compound; symmetry; theory; remark; alloy formation energy referenced to the Im-3m phases of vanadium and chromium [meV atom⁻¹]
Cr1 V3; Fm-3m; LDA; doubtful; -32.19